Calculated properties

According to LDA, La2InTe (P4/mmm) has a unit cell volume (4 atoms) of 129.3 Å³.
At the PBEsol level, anatase hafnium(IV) oxide shows a unit cell volume (Z = 4) of 163.1 Å³.
At the r2SCAN+U level, La2Mn2O7 (Fd-3m) shows a unit cell volume of 1088 Å³ and a number of formula units Z of 8.
At the PET-OMat-S (machine-learned potential) level, In₄Al₃GaP₄As₄ (P1, no. 1) shows a unit cell volume of 397.8 Å³ and a number of formula units Z of 1.
At the r2SCAN level, Dy₅Pd₂Bi (I4/mcm, no. 140) shows a unit cell volume of 827.8 Å³ and a number of atoms in the cell of 32.
According to LDA, rock-salt indium monoarsenide (Fm-3m, no. 225) has a unit cell volume of 177.4 Å³, a number of formula units Z of 4 and a volume per atom of 22.17 Å³.
According to r2SCAN, monoclinic barium carbonate (P2₁/m, no. 11) has a unit cell volume of 156.9 Å³ and a number of formula units Z of 2.
At the PBE level, K₃Nb₂W₂O₁₂ (P-4m2, no. 115) shows a unit cell volume (Z = 1) of 249.8 Å³.
According to r2SCAN, cubic CsSnBr3 (Pm-3m) has a unit cell volume of 197.9 Å³ and a number of atoms in the cell of 5.
At the PET-OMat-S+D3(BJ) (machine-learned potential) level, CuAu-ordered InGaP₂ shows a unit cell volume of 91.12 Å³, a number of formula units Z of 1 and a volume per atom of 22.78 Å³.
At the r2SCAN level, TiGeSe₄ (I4₁/a, no. 88) shows a unit cell volume of 518.5 Å³ and a number of atoms in the cell of 24.
At the HSE06 level, CdGeTeO₆ (P312, no. 149) shows a unit cell volume of 107.9 Å³ and a number of atoms in the cell of 9.